DFT results

| compound | symmetry | theory | remark | ΔE vs. I-4 order [meV atom⁻¹] |
|---|---|---|---|---|
| Cd2SnSiAs4 | Ama2 | r²SCAN0 | doubtful: it includes the strain energy of another functional's geometry | 46.16 |